DFT results

At the DFT-r2SCAN level, Sc₆SnSi₂ in No. 71 shows a density of states at the Fermi level of 0.64 per eV per atom.

At the r2SCAN+rVV10 level, gold pentafluoride (AuF₅) in No. 15 shows a density of states at the Fermi level of 0.47 per eV per atom.

According to r2SCAN+rVV10, CaAsI in P21/m has a density of states at the Fermi level of 0.065 per eV per atom.

At the DFT-r2SCAN level, Pd₃S in No. 63 shows a density of states at the Fermi level of 0.25 per eV per atom.

At the DFT-r2SCAN level, SrIn(PO₄)₂ in No. 12 shows a density of states at the Fermi level of 0.42 per eV per atom.

According to DFT-r2SCAN, Y₈RuAg₂ in No. 12 has a density of states at the Fermi level of 0.67 per eV per atom.

At the DFT-r2SCAN level, Y₃ZnSn₂ in No. 62 shows a density of states at the Fermi level of 0.51 per eV per atom.

According to r2SCAN+rVV10, K3Ce2PaS6 in C2/m has a density of states at the Fermi level of 0.54 per eV per atom.

At the DFT-r2SCAN level, Y₆AgGa₅ in No. 65 shows a density of states at the Fermi level of 0.45 per eV per atom.

According to r2SCAN+rVV10, SrY₅Bi₆ in No. 12 has a density of states at the Fermi level of 0.21 per eV per atom.

At the DFT-r2SCAN level, PTeO5 in Pnma shows a density of states at the Fermi level of 0.090 per eV per atom.

According to DFT-r2SCAN, Sr₆Pd₅ in No. 71 has a density of states at the Fermi level of 0.30 per eV per atom.